Computed values

r²SCAN+SOC gives Na2O6PtRh2 in #12 a valence-band spin-splitting energy of 0.00 meV, a valence-band spin-splitting strength αv of 0.00 eV Å, a spin-splitting energy ΔE (CB) of 0.00 meV and a SOC-induced spin-splitting parameter α (conduction band) of 0.00 eV Å.
r²SCAN+SOC gives C5H8AgBrN2 in C2/c a valence-band spin-splitting energy of 0.00 meV, a valence-band spin-splitting strength αv of 0.00 eV Å, a spin-splitting energy ΔE (CB) of 0.00 meV and a SOC-induced spin-splitting parameter α (conduction band) of 0.00 eV Å.
r²SCAN+SOC predicts that PRbS4Sr in #11 has a valence-band spin-splitting energy of 0.00 meV, a valence-band spin-splitting strength αv of 0.00 eV Å, a spin-splitting energy ΔE (CB) of 0.00 meV and a SOC-induced spin-splitting parameter α (conduction band) of 0.00 eV Å.
r²SCAN+SOC gives C15H8F5NO3 in P21 a valence-band spin-splitting energy of 0.00 meV and a spin-splitting energy ΔE (CB) of 0.00 meV.
r²SCAN+SOC gives Ag3F7Sn in #8 a valence-band spin-splitting energy of 61 meV and a spin-splitting energy ΔE (CB) of 0.00 meV.
r²SCAN+SOC predicts that NbOCl2 in C2/m has a valence-band spin-splitting energy of 0.00 meV, a valence-band spin-splitting strength αv of 0.00 eV Å, a spin-splitting energy ΔE (CB) of 0.00 meV and a SOC-induced spin-splitting parameter α (conduction band) of 0.00 eV Å.
r²SCAN+SOC predicts that CuCdGaS3 in Cm has a valence-band spin-splitting energy of 2 meV, a spin-splitting energy ΔE (CB) of 0.00 meV and a SOC-induced spin-splitting parameter α (conduction band) of 0.08 eV Å.
r²SCAN+SOC gives As2BaBiNa3Sr2 in #38 a valence-band spin-splitting energy of 0.00 meV, a valence-band spin-splitting strength αv of 0.06 eV Å and a spin-splitting energy ΔE (CB) of 0.00 meV.
r²SCAN+SOC gives AuAsF6 in C2/c a valence-band spin-splitting energy of 0.00 meV, a valence-band spin-splitting strength αv of 0.00 eV Å, a spin-splitting energy ΔE (CB) of 0.00 meV and a SOC-induced spin-splitting parameter α (conduction band) of 0.00 eV Å.
r²SCAN+SOC predicts that Ba3ClH5 in #63 has a valence-band spin-splitting energy of 0.00 meV, a valence-band spin-splitting strength αv of 0.00 eV Å, a spin-splitting energy ΔE (CB) of 0.00 meV and a SOC-induced spin-splitting parameter α (conduction band) of 0.00 eV Å.
r²SCAN+SOC predicts that Br4F2Rb2Ti in #139 has a valence-band spin-splitting energy of 0.00 meV, a valence-band spin-splitting strength αv of 0.00 eV Å, a spin-splitting energy ΔE (CB) of 0.00 meV and a SOC-induced spin-splitting parameter α (conduction band) of 0.00 eV Å.
r²SCAN+SOC gives AuRhS2 in #166 a valence-band spin-splitting energy of 0.00 meV, a valence-band spin-splitting strength αv of 0.00 eV Å, a spin-splitting energy ΔE (CB) of 0.00 meV and a SOC-induced spin-splitting parameter α (conduction band) of 0.00 eV Å.
r²SCAN+SOC predicts that PRuSb in #31 has a valence-band spin-splitting energy of 84 meV and a spin-splitting energy ΔE (CB) of 55 meV.
r²SCAN+SOC predicts that Ce2N5PSr in #140 has a valence-band spin-splitting energy of 0.00 meV, a valence-band spin-splitting strength αv of 0.00 eV Å, a spin-splitting energy ΔE (CB) of 0.00 meV and a SOC-induced spin-splitting parameter α (conduction band) of 0.00 eV Å.
r²SCAN+SOC gives Tl2SbOF5 in I4mm a valence-band spin-splitting energy of 0.00 meV, a spin-splitting energy ΔE (CB) of 0.00 meV and a SOC-induced spin-splitting parameter α (conduction band) of 0.10 eV Å.
r²SCAN+SOC gives Ba2O5Sb2 in #62 a valence-band spin-splitting energy of 0.00 meV, a valence-band spin-splitting strength αv of 0.00 eV Å, a spin-splitting energy ΔE (CB) of 0.00 meV and a SOC-induced spin-splitting parameter α (conduction band) of 0.00 eV Å.
r²SCAN+SOC gives BiVO4 (bismuth orthovanadate) in #5 a valence-band spin-splitting energy of 8 meV and a spin-splitting energy ΔE (CB) of 340 meV.
r²SCAN+SOC gives Zr3Pt3As4 in I-43d a valence-band spin-splitting energy of 72 meV and a spin-splitting energy ΔE (CB) of 2 meV.
r²SCAN+SOC gives Al2Cs3F9 in #194 a valence-band spin-splitting energy of 0.00 meV, a valence-band spin-splitting strength αv of 0.00 eV Å, a spin-splitting energy ΔE (CB) of 0.00 meV and a SOC-induced spin-splitting parameter α (conduction band) of 0.00 eV Å.
r²SCAN+SOC predicts that NaNbO3 in Pna21 has a valence-band spin-splitting energy of 0.00 meV, a spin-splitting energy ΔE (CB) of 0.00 meV and a SOC-induced spin-splitting parameter α (conduction band) of 0.06 eV Å.
r²SCAN+SOC predicts that AgCsKSb in #11 has a valence-band spin-splitting energy of 0.00 meV, a valence-band spin-splitting strength αv of 0.00 eV Å, a spin-splitting energy ΔE (CB) of 0.00 meV and a SOC-induced spin-splitting parameter α (conduction band) of 0.00 eV Å.
r²SCAN+SOC predicts that CeHgO8V2 in #119 has a valence-band spin-splitting energy of 98 meV and a spin-splitting energy ΔE (CB) of 21 meV.
r²SCAN+SOC predicts that PbCl2-type barium bromochloride in #62 has a valence-band spin-splitting energy of 0.00 meV, a valence-band spin-splitting strength αv of 0.00 eV Å, a spin-splitting energy ΔE (CB) of 0.00 meV and a SOC-induced spin-splitting parameter α (conduction band) of 0.00 eV Å.
r²SCAN+SOC predicts that C16H24Br2N4O2S2 in #2 has a valence-band spin-splitting energy of 0.00 meV, a valence-band spin-splitting strength αv of 0.00 eV Å, a spin-splitting energy ΔE (CB) of 0.00 meV and a SOC-induced spin-splitting parameter α (conduction band) of 0.00 eV Å.